Simulation summary

| formula | symmetry | theory | Debye characteristic temperature from elastic data [K] |
|---|---|---|---|
| Ni$_{7}$PtB$_{4}$ | #35 | r²SCAN | 485.7 |
| NiCo$_{2}$Zr$_{2}$ | #71 | GGA-PBEsol | 288.1 |